{"compound": "CdMg₄S₅", "space_group": "I4̄m2", "system": "cadmium vacancy, in the growth that favours it most", "method": "r2SCAN with HSE06 band edges", "formation energy at the VBM for charge state +4 [eV]": 1.05, "formation energy at the VBM for charge state +3 [eV]": 1.06, "formation energy at the VBM for charge state +2 [eV]": 1.12, "formation energy at the VBM for charge state +1 [eV]": 2.38, "formation energy at the VBM for charge state 0 [eV]": 3.11, "formation energy at the VBM for charge state -1 [eV]": 3.93}
{"compound": "CaIr₂Sr", "space_group": "Amm2", "method": "DFT-r2SCAN", "R(450 nm) [%]": 39, "R(550 nm) [%]": 39, "R(633 nm) [%]": 35, "R(650 nm) [%]": 35}